First-principles data

r²SCAN+U predicts that Na₃Li₂PuO₆ (No. 12) has a μ_0M_s of 0.086 T.
r2SCAN gives Li3Pu2HfSe6 (C2/m) an absolute local spin moment on Pu including SOC of 4.84 μB, an absolute local spin moment on Hf including SOC of 0.17 μB and a total spin magnetic moment with spin-orbit coupling of 10.68 μB per formula unit.
r²SCAN+rVV10 with dielectric-dependent hybrid r²SCAN band edges gives tetragonal AgInSe₂ (103) on a tetragonal AgAlSe₂ (103) substrate (remark: not checked against measurements) a valence band step from AgAlSe₂ to AgInSe₂ of 0.47 eV and a conduction band step from AgAlSe₂ to AgInSe₂ of -1.27 eV.
PBEsol+DMFT predicts that LaRh₂Zn₅ (No. 71) has a largest lasting magnetic moment of any d shell in the paramagnetic regime of 0.015 μB, a largest unscreened (instantaneous) d-shell local moment of 1.026 μB and an effective mass enhancement of 1.036.